Calculated properties

## Ti5Al8B26 in P6/mmm
r2SCAN results
volume per atom: 8.5 Å3/atom

## La2Ni4AgSb3 in P-4m2
r2SCAN results
unscreened Drude plasma frequency ħω_p: 3.22 eV
unscreened plasma energy (minimum over polarisation directions): 1.88 eV
lowest plasmon excitation energy: 13.76 eV
αs (opaque sample): 49 %
visible light transmission (VLT) through a 10 nm film: 31 %
hyperbolic bandwidth: 0.00 eV

## NaBaLaWO6 in Pnnn
HSE06 results
calculated band gap: 4.07 eV

## K3PaSe8 in I-42m
r²SCAN+rVV10 results
electron eff. mass (ab plane): 11 m0
conduction-band effective mass along c: 7.4 m0

## YCuZrS4 in Imma
r2SCAN results
E_hull: 8 meV atom⁻¹
energy of cohesion: 5.33 eV/atom
ρ_calc: 4.06 g/cc

## BaCaCoN2 in C2/m
r2SCAN results
largest site-resolved magnetic moment: 1.62 μB
magnetization: 0.00 T
ferromagnetic stabilization energy relative to the lowest competing magnetic order: -133 meV per magnetic atom

## NiAl in P2_13
r2SCAN results
reflectivity (450 nm): 55 %
reflectivity (550 nm): 45 %
reflectivity (633 nm): 42 %
reflectivity (650 nm): 43 %

## Ca2MnI6 in R-3, freestanding sheet, 1L nanosheet
r²SCAN+rVV10 results
surface electron affinity χ: 3.45 eV